Calculated properties

At the DFT-r2SCAN level, AcRhSbO (P4/nmm) shows an interband ε2 at 3 eV of 8.5 and an interband ε2 at 5 eV of 6.6. At the DFT-r2SCAN level, CuAg2Zn4 (C2/m) shows an interband ε2 at 3 eV of 8.4 and an interband ε2 at 5 eV of 3.2. According to DFT-r2SCAN, Pd5Au2In intermetallic (I4/mmm) has an interband ε2 at 3 eV of 10 and an interband ε2 at 5 eV of 5.0. According to DFT-r2SCAN, LaPd9Au3 intermetallic (C2/m) has an interband ε2 at 3 eV of 14 and an interband ε2 at 5 eV of 5.0. At the r²SCAN+rVV10 level, SrZrAs2 (R3m) shows an interband ε2 at 0.5 eV of 3.7, an interband ε2 at 0.75 eV of 7.1, an interband ε2 at 1 eV of 15, an interband ε2 at 1.25 eV of 22, an interband ε2 at 1.5 eV of 20 and an interband ε2 at 2 eV of 7.6. At the DFT-r2SCAN level, ScB12 (Fm-3m) shows an interband ε2 at 3 eV of 11 and an interband ε2 at 5 eV of 9.5. At the DFT-r2SCAN level, Ca2Os2Ge2C (C2/m) shows an interband ε2 at 0.5 eV of 17, an interband ε2 at 0.75 eV of 23, an interband ε2 at 1 eV of 16, an interband ε2 at 1.25 eV of 13, an interband ε2 at 1.5 eV of 14 and an interband ε2 at 2 eV of 9.8. At the DFT-r2SCAN level, YCuZn intermetallic (Pnma) shows an interband ε2 at 0.5 eV of 92, an interband ε2 at 0.75 eV of 60, an interband ε2 at 1 eV of 46, an interband ε2 at 1.25 eV of 31, an interband ε2 at 1.5 eV of 20 and an interband ε2 at 2 eV of 12. According to DFT-r2SCAN, the hafnium platinum arsenide Hf2PtAs (P2_1/m) has an interband ε2 at 0.5 eV of 36, an interband ε2 at 0.75 eV of 34, an interband ε2 at 1 eV of 27, an interband ε2 at 1.25 eV of 24, an interband ε2 at 1.5 eV of 19 and an interband ε2 at 2 eV of 13. At the DFT-r2SCAN level, the niobium sulfide Nb5S4 (I4/m) shows an interband ε2 at 3 eV of 15 and an interband ε2 at 5 eV of 7.1. At the DFT-r2SCAN level, SrMg2Ni2 intermetallic (I4/mmm) shows an interband ε2 at 3 eV of 9.1 and an interband ε2 at 5 eV of 2.0. At the DFT-r2SCAN level, Y4RhSe3 (Cmmm) shows an interband ε2 at 3 eV of 7.0 and an interband ε2 at 5 eV of 8.6. At the DFT-r2SCAN level, Ta3SiN4 (Pm-3m) shows an interband ε2 at 3 eV of 11 and an interband ε2 at 5 eV of 4.5. According to DFT-r2SCAN, Ti2Ge3Si (Pmma) has an interband ε2 at 3 eV of 24 and an interband ε2 at 5 eV of 19. According to DFT-r2SCAN, SrPdPt2Ga2 intermetallic (P-3m1) has an interband ε2 at 3 eV of 9.0 and an interband ε2 at 5 eV of 5.2. According to DFT-r2SCAN, Mg6RuGa2 (P-62m) has an interband ε2 at 0.5 eV of 83, an interband ε2 at 0.75 eV of 74, an interband ε2 at 1 eV of 64, an interband ε2 at 1.25 eV of 34, an interband ε2 at 1.5 eV of 33 and an interband ε2 at 2 eV of 24. According to DFT-r2SCAN, Y2Ni3Al intermetallic (P6_3/mmc) has an interband ε2 at 0.5 eV of 45, an interband ε2 at 0.75 eV of 39, an interband ε2 at 1 eV of 41, an interband ε2 at 1.25 eV of 31, an interband ε2 at 1.5 eV of 28 and an interband ε2 at 2 eV of 25. According to DFT-r2SCAN, Y6GeSe5 (C2/m) has an interband ε2 at 0.5 eV of 34, an interband ε2 at 0.75 eV of 8.3, an interband ε2 at 1 eV of 3.1, an interband ε2 at 1.25 eV of 1.7, an interband ε2 at 1.5 eV of 1.3 and an interband ε2 at 2 eV of 1.7. According to DFT-r2SCAN, CaRuGa2 intermetallic (Pnma) has an interband ε2 at 0.5 eV of 53, an interband ε2 at 0.75 eV of 33, an interband ε2 at 1 eV of 28, an interband ε2 at 1.25 eV of 22, an interband ε2 at 1.5 eV of 14 and an interband ε2 at 2 eV of 15. According to DFT-r2SCAN, Ti4P3 (I-43d) has an interband ε2 at 3 eV of 13 and an interband ε2 at 5 eV of 12. According to r²SCAN+rVV10, Sc4SbTe3 (I4/mmm) has an interband ε2 at 0.5 eV of 18, an interband ε2 at 0.75 eV of 6.0, an interband ε2 at 1 eV of 3.8, an interband ε2 at 1.25 eV of 4.0, an interband ε2 at 1.5 eV of 4.0 and an interband ε2 at 2 eV of 5.5. According to r²SCAN+rVV10, Y2SnBi intermetallic (Cmcm) has an interband ε2 at 0.5 eV of 17, an interband ε2 at 0.75 eV of 18, an interband ε2 at 1 eV of 16, an interband ε2 at 1.25 eV of 16, an interband ε2 at 1.5 eV of 13 and an interband ε2 at 2 eV of 15. According to DFT-r2SCAN, the lutetium magnesium germanide Lu2MgGe2 (P4/mbm) has an interband ε2 at 0.5 eV of 17, an interband ε2 at 0.75 eV of 22, an interband ε2 at 1 eV of 20, an interband ε2 at 1.25 eV of 15, an interband ε2 at 1.5 eV of 16 and an interband ε2 at 2 eV of 20. At the DFT-r2SCAN level, Y2MgZn2 intermetallic (P4/mbm) shows an interband ε2 at 0.5 eV of 71, an interband ε2 at 0.75 eV of 54, an interband ε2 at 1 eV of 45, an interband ε2 at 1.25 eV of 21, an interband ε2 at 1.5 eV of 11 and an interband ε2 at 2 eV of 15. At the DFT-r2SCAN level, LuNi2SiH (Cmcm) shows an interband ε2 at 3 eV of 12 and an interband ε2 at 5 eV of 7.1. At the DFT-r2SCAN level, Y3Ag4Si4 (Immm) shows an interband ε2 at 3 eV of 17 and an interband ε2 at 5 eV of 8.0. According to DFT-r2SCAN, the strontium zinc bismuth nitride Sr2ZnBiN (P4/mmm) has an interband ε2 at 0.5 eV of 35, an interband ε2 at 0.75 eV of 19, an interband ε2 at 1 eV of 5.0, an interband ε2 at 1.25 eV of 3.7, an interband ε2 at 1.5 eV of 4.7 and an interband ε2 at 2 eV of 8.2. According to DFT-r2SCAN, La2Zn2Al intermetallic (C2/m) has an interband ε2 at 0.5 eV of 75, an interband ε2 at 0.75 eV of 56, an interband ε2 at 1 eV of 40, an interband ε2 at 1.25 eV of 31, an interband ε2 at 1.5 eV of 27 and an interband ε2 at 2 eV of 23. According to DFT-r2SCAN, V6RhAu intermetallic (Pm-3) has an interband ε2 at 3 eV of 17 and an interband ε2 at 5 eV of 8.5. At the DFT-r2SCAN level, the samarium gold silicide SmAu2Si2 (I4/mmm) shows an interband ε2 at 0.5 eV of 5.4, an interband ε2 at 0.75 eV of 22, an interband ε2 at 1 eV of 27, an interband ε2 at 1.25 eV of 26, an interband ε2 at 1.5 eV of 21 and an interband ε2 at 2 eV of 17. According to DFT-r2SCAN, MnRhZnGa intermetallic (F-43m) has an interband ε2 at 3 eV of 8.6 and an interband ε2 at 5 eV of 9.3. At the r²SCAN+rVV10 level, BaSrPtZn intermetallic (R3m) shows an interband ε2 at 3 eV of 3.3 and an interband ε2 at 5 eV of 2.5.